Task: estimate the DFT-r2SCAN result for SnW2VTa4S2 (No. 123).
Answer: crystal density 11.99 g/cm3, energy above the convex hull of competing phases 211 meV/atom, cohesive energy 6.49 eV per atom and density of states at the Fermi energy 0.66 per eV per atom

Q: What does DFT-r2SCAN give for Zn5Al2S8 (I-4m2)?
A: The crystal density is 3.519 g/cm3, the mean nearest-neighbor separation is 2.280 Å, the a-axis lattice constant is 7.561 Å, the unit-cell edge length c is 10.52 Å and the mean Al-site bond distance (CN = 4) is 2.276 Å.

Q: What does DFT-r2SCAN give for ZnMn8Ti2Hf (No. 8)?
A: The crystal density is 7.31 g/cm3, the cohesive energy is 3.65 eV per atom and the density of states at the Fermi energy is 0.65 per eV per atom.

Q: What does DFT-r2SCAN give for CuCo8 (No. 139)?
A: The crystal density is 9.06 g/cm3, the cohesive energy is 4.58 eV per atom and the density of states at the Fermi energy is 0.62 per eV per atom.

Task: estimate the DFT-r2SCAN result for Ag2ZrTe3 (C2/m).
Answer: crystal density 6.66 g/cm3, energy above the convex hull of competing phases 0 meV/atom and cohesive energy 3.62 eV per atom

Task: estimate the r²SCAN+rVV10 result for Bi3InZn3 (No. 143).
Answer: crystal density 8.38 g/cm3, energy above the convex hull of competing phases 21 meV/atom, cohesive energy 2.18 eV per atom and density of states at the Fermi energy 0.19 per eV per atom

Task: estimate the DFT-r2SCAN result for Al2Sc3Lu3N (No. 42).
Answer: crystal density 6.473 g/cm3, mean nearest-neighbor separation 2.438 Å, a-axis lattice constant 8.974 Å, b-axis length 9.164 Å, unit-cell edge length c 9.080 Å and mean nearest-neighbour distance of Sc 2.174 Å

Q: What does DFT-r2SCAN give for Pd3IrHf2 (No. 99)?
A: The crystal density is 14.34 g/cm3, the energy above the convex hull of competing phases is 205 meV/atom, the cohesive energy is 6.09 eV per atom and the density of states at the Fermi energy is 0.59 per eV per atom.

Q: What does DFT-r2SCAN give for NiY2S (No. 63)?
A: The crystal density is 5.34 g/cm3, the energy above the convex hull of competing phases is 11 meV/atom, the cohesive energy is 5.29 eV per atom and the density of states at the Fermi energy is 0.65 per eV per atom.

Task: estimate the r²SCAN+rVV10 result for PbSnO2 (No. 6) (3/3 superlattice).
Answer: crystal density 7.964 g/cm3, mean nearest-neighbor separation 2.172 Å, a-axis lattice constant 3.652 Å, b-axis length 3.424 Å, unit-cell edge length c 17.91 Å and interaxial angle β in the conventional cell 90.41 deg

Task: estimate the DFT-r2SCAN result for rubidium trimolybdate (No. 15).
Answer: crystal density 3.88 g/cm3, energy above the convex hull of competing phases -6 meV/atom and cohesive energy 5.33 eV per atom

Q: What does r²SCANh give for W2BaO6 (No. 63)?
A: The crystal density is 7.94 g/cm3 and the energy above the convex hull of competing phases is 56 meV/atom.